AM05 predicts that Li3N (P6/mmm) (+1% biaxial strain in the (0001) plane) has a lowest ω_opt(Γ) (< 0 if imaginary) of -61.70 cm⁻¹.
DFT (LDA) predicts that a neutral Sc-on-Y antisite defect (Sc_Y) in YScTe (yttrium scandium telluride) (P4/nmm) (24-atom cell) has an electronic DOS in a window of about ±0.4 eV centered on the Fermi energy of 0.885 states/eV per atom.